Simulation summary

InGa5BAs7 [R3m], uniaxial strain ε = -3% along [0001] by PET-OMAD-S+D3(BJ) (machine-learned potential) => lowest zone-centre optic mode frequency (negative when imaginary) 28.92 cm⁻¹
LaYMgTeSe3 [Pnma] by DFT (r2SCAN) => calculated bandgap 2.0 eV